Simulation summary

r2SCAN+rVV10 predicts that Na₁₂Ag₃GaCl₁₆ (No. 229) has a net magnetisation of 0.00 μB per formula unit.

r2SCANh gives Ti₂PoO₆ (No. 62) a magnetic moment of 0.00 μB per formula unit.

HSE06 hybrid DFT predicts that BaCaTc₂O₆ (No. 155) has a magnetic moment per formula unit of 0.00 μB.

r2SCAN meta-GGA predicts that Tl₂ZrO₅ (No. 62) has a total magnetic moment of 0.00 μB per formula unit.